First-principles data

1. cubic Ru1 Sn1 Ta1 (F-43m, #216): r²SCAN unit cell volume (Z = 4) 236.2 Å³
2. YAgAl (P-6m2): r²SCAN cell volume (6 atoms) 129.5 Å³, volume per atom 21.59 Å³
3. tetragonal ordered Cd0.5Zn0.5Te (P-4m2, #115): PW91 unit cell volume 131.1 Å³, number of atoms in the cell 4
4. U4Co3Ni (R3m): r²SCAN unit cell volume (hexagonal axes, Z = 3) 359.0 Å³, volume per atom 14.96 Å³
5. monoclinic Ag2 Al2 S3 Te1 (C2, #5): HSE unit cell volume 375.7 Å³, number of formula units Z 2
6. orthorhombic Ca4 Ni1 O5 (Imm2, #44): r²SCAN+U cell volume (Z = 2) 260.8 Å³
7. CuPt-ordered In2PAs: GGA-PBE cell volume V (hexagonal axes) 335.9 Å³, number of formula units Z 3
8. trigonal Co1 Fe3 Ni1 Pd1 (P3m1, #156): r²SCAN cell volume 72.66 Å³, number of formula units Z 1, volume per atom 12.11 Å³
9. MgGa2Se2Te2 (C2): HSE volume of the conventional unit cell 406.5 Å³, number of formula units Z 2
10. tetragonal C5 Zr4 (I4/m, #87): HSE unit cell volume (18 atoms) 256.9 Å³, volume per atom 14.27 Å³
11. hexagonal Be1 Cs1 Sb1 (P-6m2, #187): AM05 unit cell volume 94.72 Å³, number of formula units Z 1
12. rhombohedral La1 Mg2 Pd9 (R-3m, #166): GGA-PBEsol unit cell volume (hexagonal axes) 619.7 Å³, number of formula units Z 3, volume per atom 17.21 Å³
13. orthorhombic Mo1 N2 W2 Zr1 (Amm2, #38): r²SCAN unit-cell volume (12 atoms) 158.4 Å³
14. trigonal C2 Mo3 N4 Zr3 (P3m1, #156): GGA-PBE volume of the conventional unit cell 139.4 Å³, number of formula units Z 1
15. NaLiPbGeBr6 (R3): PET-OMat-S (machine-learned potential) volume of the conventional unit cell (hexagonal axes) 975.4 Å³, number of atoms in the cell 30, volume per atom 32.51 Å³
16. La2InGa2 (P4/mbm): r²SCAN cell volume V (10 atoms) 265.2 Å³
17. tetragonal Pd1 Ta2 (P4/nmm, #129): r²SCAN+D3(BJ) cell volume V (Z = 2) 100.0 Å³
18. tetragonal In1 V2 (I4/mmm, #139): PET-OMAD-S (machine-learned potential) conventional cell volume 93.39 Å³, number of formula units Z 2
19. trigonal Ag8 Cu1 Sn3 (P3m1, #156): r²SCAN+SOC volume of the unit cell (12 atoms) 233.3 Å³
20. face-centered cubic platinum: AM05 volume of the unit cell 59.62 Å³, number of atoms in the cell 4
21. monoclinic Cu1 Mn1 P2 Zn1 (C2/m, #12): r²SCAN+rVV10 unit cell volume (20 atoms) 315.4 Å³
22. ZrTaC (P2/m): GGA-PBEsol unit-cell volume (Z = 2) 90.43 Å³
23. orthorhombic ordered Zr0.5Ti1.5N2O (Amm2, #38): GGA-PBEsol (remark: doubtful: it relaxed to a cell whose proportions differ from the given one's by over 8%) cell volume V 296.1 Å³, number of atoms in the cell 20
24. orthorhombic B6 N1 P5 (Pmm2, #25): GFN1-xTB (tight binding) unit cell volume (12 atoms) 130.5 Å³
25. NaCl-type rubidium iodide: PBEsol, at 300 K with vibrations, on the crystal relaxed again in that volume of the conventional unit cell 402.9 Å³, number of atoms in the cell 8
26. rhombohedral sodium metaborate (R-3c, #167): HSE unit-cell volume (hexagonal axes, Z = 18) 794.2 Å³, volume per atom 11.03 Å³
27. trigonal Mg1 Sc1 Ta1 (P3m1, #156): r²SCAN volume of the unit cell 62.94 Å³, number of atoms in the cell 3
28. hexagonal Pd5 Sc1 (P6/mmm, #191): r²SCAN unit cell volume (6 atoms) 102.5 Å³
29. PbZrO3 (P21/m): r²SCAN+rVV10 volume of the conventional unit cell 137.6 Å³, number of formula units Z 2
30. cubic Cu16 O7 (I-43m, #217): r²SCAN unit-cell volume (46 atoms) 572.7 Å³
31. tetragonal Au1 Ba2 Ca1 (P4/mmm, #123): BEEF-vdW unit cell volume (Z = 1) 173.6 Å³
32. tetragonal Bi1 In2 Ni2 Sb1 (P-4m2, #115): r²SCAN conventional cell volume (6 atoms) 125.3 Å³